Calculated properties

formula & space group & theory & unit cell volume [Å³] & number of atoms in the cell \\
\hline
MgHgS2 & P4/mmm & r2SCAN meta-GGA & 78.55 & 4 \\